Conduction electrons in Ca2AlF7 [Pnma] was studied in r2SCAN with spin–orbit coupling, where its peak τ-scaled power factor σS²/τ at 300 K equals 3.3 ×10¹⁰ W/(m K² s), its peak τ-scaled power factor σS²/τ at 600 K equals 9.0 ×10¹⁰ W/(m K² s) and its peak τ-scaled power factor σS²/τ at 900 K equals 16 ×10¹⁰ W/(m K² s). Within r2SCAN, Ni6CuZn [P-6m2] is found to have a net magnetization of 0.44 T and a spin polarisation at the Fermi level of -48 %.